the lithium gold germanide LiAuGe [F-43m] was studied in DFT-PBE, where its conventional cell volume (Z = 4) equals 225.1 Å³. Pb5C3Ge2 [R3m] was studied in MACE-MPA-0 (machine-learned potential), where its conventional cell volume (hexagonal axes) equals 668.0 Å³ and its number of atoms in the cell equals 30. Ca2WO2N2 [Imma] was studied in DFT-r2SCAN, where its conventional cell volume (Z = 4) equals 394.0 Å³ and its volume per atom equals 14.07 Å³. the Zn-Pd-Ni compound Zn2PdNi [P4/mmm] was studied in DFT-PBEsol, where its conventional cell volume equals 50.69 Å³ and its number of formula units Z equals 1.